Calculated properties

calcium lanthanum zinc arsenide (CaLaZn2As2) in No. 164
functional: optB88-vdW
unit-cell volume: 137.1 Å³
number of atoms in the cell: 6

Sr3Pd2Ga9 intermetallic in No. 71
functional: r²SCAN
unit-cell volume (28 atoms): 563.1 Å³

Ti6Sn2P in P-62m
functional: r²SCAN
unit-cell volume (Z = 1): 157.2 Å³

CsAsS3 in No. 71
functional: GGA-PBEsol
unit-cell volume: 609.4 Å³
number of atoms in the cell: 20

calcium manganese oxide (Ca2MnO4) in No. 139
functional: HSE
remark: not the ground state
unit-cell volume (14 atoms): 160.6 Å³

cadmium zinc telluride (CdZnTe2) in No. 115
functional: GGA-PBEsol
unit-cell volume: 122.8 Å³
number of formula units Z: 1

Ba2Mg12In7 intermetallic in No. 147
functional: r²SCAN
unit-cell volume: 560.9 Å³
number of formula units Z: 1

Ag3AsF8 in No. 21
functional: r²SCAN+rVV10
unit-cell volume: 376.3 Å³
number of atoms in the cell: 24
volume per atom: 15.68 Å³

zirconium niobium telluride (ZrNb2Te6) in No. 12
functional: r²SCAN+D4
unit-cell volume: 512.6 Å³
number of atoms in the cell: 18

AuSeBr in No. 14
functional: r²SCAN+D4
unit-cell volume (12 atoms): 341.9 Å³

AlClBrI in P21/m
functional: r²SCAN+D3(BJ)
unit-cell volume (Z = 2): 287.3 Å³
volume per atom: 35.92 Å³

HgGe2SnTe4 in No. 65
functional: GGA-PBEsol
unit-cell volume: 436.4 Å³
number of atoms in the cell: 16